First-principles data

Within r2SCAN, a self-trapped electron in Ag3Cu3P2S8 (space group P1) (remark: no self-trapped carrier was found) is found to have an energy gain upon self-trapping of 0.00 eV.
Within r2SCAN, a (010)-oriented surface of GaZnON (space group Pca2_1, no. 29) (terminated by ZnO over GaN, from the bulk band edges) is found to have a surface IP of 5.73 eV.